Computed values

When CuMg2AlSe4 (I-42m) is calculated with r2SCAN, the shear modulus of elasticity is 22 GPa and the Young's modulus of elasticity is 59 GPa.

We ran r2SCAN on La6Mg2CoNi (I4/m) and found that its shear modulus of elasticity is 7.8 GPa, its Young's modulus of elasticity is 21.9 GPa, its negative ratio of transverse to axial strain is 0.40, its calculated density is 5.15 g/cm³, its bulk modulus B is 36.1 GPa and its universal anisotropy index (5G_V/GR + KV/KR − 6) is 1.0.

We ran r2SCAN on Sc2Pd4GaSi (Amm2) and found that its shear modulus of elasticity is 54.7 GPa, its Young's modulus of elasticity is 146 GPa, its negative ratio of transverse to axial strain is 0.33, its calculated density is 7.88 g/cm³, its bulk modulus B is 142 GPa and its universal anisotropy index (5G_V/GR + KV/KR − 6) is 1.7.

We ran r2SCAN+U on Mg2HfVO6 (P1) and found that its shear modulus of elasticity is 94.1 GPa, its Young's modulus of elasticity is 240 GPa, its negative ratio of transverse to axial strain is 0.28, its calculated density is 5.84 g/cm³, its bulk modulus B is 180 GPa and its universal anisotropy index (5G_V/GR + KV/KR − 6) is 0.11.